Simulation summary

Hf1 Ni2 Si3 in I4/mmm, no. 139
functional: r²SCAN
CIE 1976 lightness: 77
a* (CIELAB colour): 0.00
color parameter b*: 4
chroma (C*ab): 4

melt-quenched amorphous silicon-nitrogen-hydrogen (70 at.% Si, 19 at.% N and 11 at.% H, 2.304 g/cc)
functional: r²SCAN+rVV10
remark: a learned potential made the glass; this method failed its lab check; its conductivities tend to be low
thermal conductivity at 300 K from Allen-Feldman theory: 0.707 W m-1 K-1
thermal diffusivity at 300 K: 0.405 mm²/s

Ia-3 La2O3(110) on P-3m1 CaMg2As2(0001)
functional: r²SCAN+rVV10 with HSE06 band edges
valence band offset (La2O3 relative to CaMg2As2): -3.15 eV
conduction band offset (La2O3 relative to CaMg2As2): -0.08 eV

wurtzite AlN in P63mc, Ga on Al's site next to interstitial N
functional: HSE
metastable (2−/3−) defect level above the top of the valence band: 4.20 eV
metastable (2−/3−) defect level below the bottom of the conduction band: 1.39 eV